Calculated properties

InGd3 [#221] | DFT (r2SCAN) | electron occupation of the 5d subshell per gadolinium atom: 2.1 | EF-referenced center of mass of the occupied Gd 5d partial DOS: -1.20 eV | electron occupation of the 4f subshell per gadolinium atom: 7.0 | EF-referenced center of mass of the occupied Gd 4f partial DOS: -5.44 eV | electron occupation of the 5s subshell per indium atom: 1.1 | EF-referenced center of mass of the occupied In 5s partial DOS: -5.44 eV